Computed values

Task: estimate the PBEsol result for Au₄Cu₂Li₃ (space group No. 12).
Answer: unit cell volume 258.9 Å³ and number of atoms in the cell 18